CaMoNiO9P2 (Pnma, No. 62); r2SCAN+U shifted to the HSE06 gap; zero-frequency electronic refractive index: 1.84; electronic contribution to the dielectric constant: 3.37; real refractive index (589 nm): 1.91; double refraction at long wavelengths: 0.086; Δn(589 nm): 0.067; direct absorption onset at α = 1 μm⁻¹: 2.21 eV
KScSe2 (R-3m, No. 166); r2SCAN+rVV10 shifted to the HSE06 gap; zero-frequency electronic refractive index: 2.39; electronic contribution to the dielectric constant: 5.69; real refractive index (589 nm): 2.57; double refraction at long wavelengths: 0.176; Δn(589 nm): 0.264; direct absorption onset at α = 1 μm⁻¹: 3.10 eV
V9O17 (P1); r2SCAN+U shifted to the HSE06 gap; zero-frequency electronic refractive index: 3.41; electronic contribution to the dielectric constant: 11.6; real refractive index (589 nm): 2.54; double refraction at long wavelengths: 0.225; Δn(589 nm): 0.427; direct absorption onset at α = 1 μm⁻¹: 1.05 eV
calcium hexaborate (P2_1/c, No. 14); r2SCAN shifted to the HSE06 gap; zero-frequency electronic refractive index: 1.59; electronic contribution to the dielectric constant: 2.51; real refractive index (589 nm): 1.60; double refraction at long wavelengths: 0.036; Δn(589 nm): 0.037; Abbe no.: 84
apatite-type HO12P3Sr5; r2SCAN shifted to the HSE06 gap; zero-frequency electronic refractive index: 1.66; electronic contribution to the dielectric constant: 2.77; real refractive index (589 nm): 1.68; double refraction at long wavelengths: 0.003; Δn(589 nm): 0.002; Abbe no.: 61
AlCdF6Tl (Imma, No. 74); r2SCAN shifted to the HSE06 gap; zero-frequency electronic refractive index: 1.59; electronic contribution to the dielectric constant: 2.53; real refractive index (589 nm): 1.61; double refraction at long wavelengths: 0.008; Δn(589 nm): 0.009; Abbe no.: 47
CaCl6TiTl (C2/c, No. 15); r2SCAN+U+rVV10 shifted to the HSE06 gap; zero-frequency electronic refractive index: 1.80; electronic contribution to the dielectric constant: 3.24; real refractive index (589 nm): 1.85; double refraction at long wavelengths: 0.016; Δn(589 nm): 0.020; direct absorption onset at α = 1 μm⁻¹: 2.78 eV
SrPb3F8 (I4/mmm); r2SCAN shifted to the HSE06 gap; zero-frequency electronic refractive index: 1.72; electronic contribution to the dielectric constant: 2.97; real refractive index (589 nm): 1.75; double refraction at long wavelengths: 0.000; Δn(589 nm): 0.000; Abbe no.: 40
C32H24N2O2 (P-1, No. 2); r2SCAN+rVV10 shifted to the HSE06 gap; zero-frequency electronic refractive index: 1.94; electronic contribution to the dielectric constant: 3.78; real refractive index (589 nm): 2.06; double refraction at long wavelengths: 0.527; Δn(589 nm): 0.694; Abbe no.: 8.8
KYP2S6 (P-1); r2SCAN shifted to the HSE06 gap; zero-frequency electronic refractive index: 2.24; electronic contribution to the dielectric constant: 5.01; real refractive index (589 nm): 2.34; double refraction at long wavelengths: 0.201; Δn(589 nm): 0.224; Abbe no.: 17
AlMgS7Sm3 (P6_3, No. 173); r2SCAN shifted to the HSE06 gap; zero-frequency electronic refractive index: 2.44; electronic contribution to the dielectric constant: 5.96; real refractive index (589 nm): 2.56; double refraction at long wavelengths: 0.013; Δn(589 nm): 0.013; Abbe no.: 16
MFM-300(V(III)) (C16H8O10V2); r2SCAN+rVV10 shifted to the HSE06 gap; zero-frequency electronic refractive index: 1.49; electronic contribution to the dielectric constant: 2.21; real refractive index (589 nm): 1.52; double refraction at long wavelengths: 0.125; Δn(589 nm): 0.137; Abbe no.: 22
CsRbSSeSiTe (C2/m, No. 12); r2SCAN+rVV10 shifted to the HSE06 gap; zero-frequency electronic refractive index: 2.04; electronic contribution to the dielectric constant: 4.14; real refractive index (589 nm): 2.13; double refraction at long wavelengths: 0.212; Δn(589 nm): 0.278; Abbe no.: 15
F6MgRb2V (Fm-3m, No. 225); r2SCAN+U shifted to the HSE06 gap; zero-frequency electronic refractive index: 1.50; electronic contribution to the dielectric constant: 2.25; real refractive index (589 nm): 1.51; Abbe no.: 96; direct absorption onset at α = 1 μm⁻¹: 7.38 eV; computed offset of the absorption onset above the band gap: 3.04 eV
FeBr2·4H2O (P2_1/c, No. 14); r2SCAN+U+rVV10 shifted to the HSE06 gap; zero-frequency electronic refractive index: 1.68; electronic contribution to the dielectric constant: 2.81; real refractive index (589 nm): 1.70; double refraction at long wavelengths: 0.076; Δn(589 nm): 0.080; Abbe no.: 40
KNi2S3 (R-3m); r2SCAN shifted to the HSE06 gap; zero-frequency electronic refractive index: 3.01; electronic contribution to the dielectric constant: 9.04; real refractive index (589 nm): 2.95; double refraction at long wavelengths: 0.906; Δn(589 nm): 0.707; direct absorption onset at α = 1 μm⁻¹: 1.51 eV